First-principles data

compound; symmetry; theory; result
TaAuF6; P4_2/mcm; r2SCAN meta-GGA; volume 15.1 Å³/atom
CaAu2Ga6; P4/mmm; r2SCAN meta-GGA; "mean Bader basin volume (Ca) 14.1 Å³; mean Bader basin volume (Au) 27.0 Å³; mean Bader basin volume (Ga) 17.3 Å³"